Computed values

FeNi (Pm$\bar{3}$m) was studied in DFT-r2SCAN, where its net magnetic moment equals 3.85 μB/formula unit.
Within DFT-r2SCAN, Sc$_{2}$YGe (P4/mmm) is found to have a total magnetic moment of 0.00 μB/formula unit.
MoScBiO$_{6}$ (Pca2$_{1}$) was studied in DFT-r2SCAN, where its total magnetic moment equals 0.00 μB/formula unit.
Within DFT-HSE06, SnO$_{2}$ (Cm) is found to have a magnetic moment of 0.00 μB per formula unit.
Within r²SCAN+rVV10, NbAuMnS$_{4}$ (P$\bar{3}$m1) (remark: the magnetic order is undecided) is found to have a magnetic moment per formula unit of 3.44 μB.
vaterite CaCO$_{3}$ (Ama2 model) was studied in DFT-HSE06, where its magnetic moment per formula unit equals 0.00 μB.
SnTiO$_{3}$ (P4$_{2}$/n) was studied in r²SCAN+U, where its total magnetic moment per formula unit equals 0.00 μB.
Within DFT-r2SCAN, W$_{4}$SrO$_{12}$ (Im$\bar{3}$m) is found to have a total spin moment of 0.00 μB/formula unit.
Sc2MgGeP4 (P3m1) was studied in r²SCAN+rVV10, where its total moment μ$_{tot}$ equals 0.00 μB per formula unit.
Within DFT-r2SCAN, Nb$_{2}$Zr$_{2}$C$_{3}$ (C2/m) is found to have a total magnetic moment of 0.00 μB per formula unit.
NaH$_{2}$P$_{3}$O$_{6}$F$_{6}$ (Pbcn) was studied in r²SCAN+rVV10, where its net moment equals 0.00 μB/formula unit.
Ni$_{3}$PdPtMn$_{5}$ (Amm2) was studied in DFT-HSE06 (remark: another spin order may be lower), where its total magnetic moment equals 23.84 μB per formula unit.
FeAl7Mo8O24 (Pm) was studied in r²SCAN+U, where its net magnetic moment equals 0.00 μB per formula unit.
ZnLiNaCl$_{4}$ (Pc) was studied in DFT-r2SCAN, where its magnetic moment per formula unit equals 0.00 μB.
Within HSE06+D3, buetschliite (K$_{2}$CaC$_{2}$O$_{6}$) is found to have a total moment μ$_{tot}$ of 0.00 μB per formula unit.
CdZnB2As4 (I-42m) was studied in r²SCAN+rVV10, where its total moment μ$_{tot}$ equals 0.00 μB per formula unit.
Within DFT-PBEsol, NiMn$_{4}$C$_{2}$As (P$\bar{6}$m2) (remark: another spin order may be lower) is found to have a total magnetic moment per formula unit of 8.27 μB.
Within HSE12, CoLi7 (Fm-3m) (remark: not the ground state) is found to have a total magnetic moment per formula unit of 1.94 μB.
BeAl2O4 (P-3m1) was studied in DFT-r2SCAN, where its net moment equals 0.00 μB/formula unit.
Within DFT-r2SCAN, TaIrSi (Pnma) is found to have a net magnetic moment of 0.00 μB/formula unit.
Within DFT-PBE, SnBa (Cmcm) is found to have a magnetic moment per formula unit of 0.00 μB.
KNH$_{2}$ (P2$_{1}$/m) was studied in rev-vdW-DF2, where its net magnetic moment equals 0.00 μB per formula unit.
Within DFT-r2SCAN, PbBaP$_{2}$S$_{6}$ (Pc) is found to have a total moment μ$_{tot}$ of 0.00 μB per formula unit.
USc6C6 (R-3) was studied in DFT-r2SCAN, where its total magnetic moment equals 0.00 μB per formula unit.